At the r²SCAN level, orthorhombic intermetallic Fe2IrPt5 in No. 55 shows a distance to the convex hull of 13 meV/atom, an E_coh of 5.86 eV atom⁻¹, a DOS(E_F) of 0.64 per eV per atom, an unenhanced Sommerfeld coefficient γ of 12.08 mJ/(mol K²), a mass density of 18.32 g/cm^3 and a formation energy with SOC of -0.238 eV atom⁻¹.

At the r2SCAN+rVV10 level, HfO2–Al2O3–ZrO2 glass (77.5 mol% HfO2, 15.6 mol% Al2O3, 6.9 mol% ZrO2) (remark: a learned potential made the glass) shows a vibrational contribution to the entropy at 300 K of 2.23 k_B per atom and a ZPVE of 73.1 meV/atom.